Simulation summary

SrFe3O4 (Pm-3n) by r2SCAN+U => unit cell volume 198.9 Å³, number of atoms in the cell 16
Hf4Sr2PbBaO12 (No. 139) by PET-MAD-S 1.6+D3(BJ) (machine-learned potential) => unit cell volume 560.6 Å³, number of formula units Z 2, volume per atom 14.02 Å³